orthorhombic CaZrO3 (Pnma)
functional: MS0
median energy of the optical transitions: 8.775 eV

Ta2NbWSe6 (R3)
functional: r2SCAN
remark: doubtful: it relaxed to a cell whose proportions differ from the given one's by over 8%
formation energy: -0.56 eV/atom

NpCu3Rb2F12 (C2, #5)
functional: r2SCAN+rVV10
magnetic moment: 0.00 μB/atom

Si2N2O (Cmc21), F on O's site next to N on O's site
functional: r2SCAN
metastable transition level above valence band (0/-1): 4.46 eV

orthorhombic BaTiO3(010)/cubic SiGe(110)
functional: r2SCAN+rVV10 with HSE06 band edges
valence offset (film less substrate): -3.33 eV
conduction offset (film less substrate): -0.83 eV

Sn2SeSO10 (C2), at 4.5 GPa
functional: PBEsol+D3
calculated band gap: 2.70 eV

D03 LaMg3(110)/X1-La2SiO5(100), fit 2
functional: r2SCAN+rVV10 with HSE06 band edges
remark: this method failed a lab check: a barrier's change between two metals on one substrate
electron barrier: 1.68 eV
hole barrier: 4.56 eV

PdFe2Ba3O9 (P-3m1, #164)
functional: r2SCAN+U
remark: metallic, and in good metals electrons carry most of the heat
bulk over shear modulus: 1.69
longitudinal sound speed: 6.11 km/s
transverse sound speed: 3.51 km/s
mean sound speed: 3.90 km/s
Debye temperature: 497 K
minimum lattice thermal conductivity: 1.3 W/(m K)

ordered Zn1.5Cd0.5AlPN4 (P1, #1)
functional: PBEsol
lowest optical phonon at the zone centre (negative if imaginary): 107.6 cm⁻¹
mean electronic relative permittivity: 5.345
long-wavelength refractive index (mean over directions): 2.312

Mg2AsN3 (Cmc21, #36), O on the N site (ON), 8b position, fractional coordinates 0.15, 0.19, 0.41, equilibrated with the material's decomposition products
functional: r2SCAN with HSE06 band edges
formation energy with Fermi level at valence band top (charge 0): 2.54 eV
formation energy with Fermi level at valence band top (charge -1): 5.47 eV

PmNa2RbI6 (R3, #146)
functional: r2SCAN+rVV10
distance to the next valence band: 0.00 eV

epsilon-Bi2O3 (Pccn), (010) surface, ending in O over Bi, from the bulk band edges
functional: r2SCAN
surface electron affinity: 4.02 eV

In3Zr2Hf3 (Pmmm, #47)
functional: r2SCAN
states at the Fermi level: 0.81 per eV per atom

Sn3Ga3La2 (Pmmm, #47)
functional: r2SCAN
absorption of a small sphere in water (400 to 700 nm): 13 μm²/μm³
absorption of a small sphere in water (700 to 1350 nm): 3.0 μm²/μm³

KBiSnS3 (P21/m)
functional: r2SCAN shifted to the HSE06 gap + SOC
calculated onset above band gap: 0.19 eV
onset of direct absorption at 10 per μm: 2.37 eV
direct absorption at 589 nm: 7.7 per μm
efficiency of an ideal solar cell 0.5 μm thick by direct absorption: 24.3 %

CoTbSi3 (I4mm, #107)
functional: r2SCAN
electron phonon coupling lambda: 0.34
three lowest branches share of lambda: 18 %
superconducting temperature without 4f moments: 0.11 K
superconducting temperature anisotropic without 4f moments: 0.14 K
superconducting temperature by McMillan's formula without 4f moments: 0.13 K
superconducting temperature by Allen and Dynes formula without 4f moments: 0.13 K

ZnLi2NaF6 (C2/c, #15)
functional: r2SCAN
volume: 11.5 Å³/atom

TiPd2, (001) film, about 9 Å thick
functional: vdW-DF3-opt2
density of states within about 0.2 eV of the Fermi level: 0.964 states/eV per atom

tetragonal CaCl2, electrons
functional: r2SCAN + SOC
highest power factor over relaxation time (with a coefficient of at least 100 microvolt per K, 300 K): 4.3 ×10¹⁰ W/(m K² s)

Al3Cu2Sc (P6/mmm, #191)
functional: LDA
remark: without LO-TO splitting
highest zone-center phonon: 544 cm-1

HoSeO3F (P21/c, #14)
functional: r2SCAN
remark: 4f levels left out
energy above hull: 0.0 meV/atom
density: 6.50 g/cm³

a-Ge–Sb–Te (7 at.% Ge, 35 at.% Sb and 58 at.% Te)
functional: r2SCAN+rVV10
remark: a learned potential made the glass; this method failed its lab check; its conductivities tend to be low
Allen-Feldman thermal conductivity (100 K): 0.148 W/(m K)
Allen-Feldman thermal conductivity (150 K): 0.155 W/(m K)
Allen-Feldman thermal conductivity (200 K): 0.157 W/(m K)
Allen-Feldman thermal conductivity (250 K): 0.158 W/(m K)
Allen-Feldman thermal conductivity (400 K): 0.160 W/(m K)
Allen-Feldman thermal conductivity (500 K): 0.160 W/(m K)

MgBiO2F (P21/m, #11)
functional: r2SCAN shifted to the HSE06 gap
refractive index at long wavelengths: 1.92
electronic permittivity: 3.68
refractive index at 589 nm: 1.97
birefringence at long wavelengths: 0.095
birefringence at 589 nm: 0.108
Abbe number: 27

NbSe2 (P-62c, #190)
functional: r2SCAN+rVV10
density: 5.94 g/cm³
energy above competing phases: 16 meV/atom
cohesive energy: 5.05 eV/atom
states at Fermi level: 0.38 per eV per atom
observed: NbSe2 (hexagonal, P63/mmc): density = 6.3 g/cm³ (298 K)